Simulation summary

orthorhombic Al<sub>6</sub>Fe<sub>6</sub>Y (#71) was studied in r²SCAN, where its calculated bandgap energy equals 0.00 eV.

The (100) surface of FeCoB (Fmmm) was studied in r²SCAN, where its surface energy σ equals 2.82 J/m^2.